Calculated properties

zinc-blende CuCl [F-43m] | Boltzmann equation in r2SCAN | mean fractional phonon linewidth at T = 300 K from r²SCAN Boltzmann transport calculations 41.81 %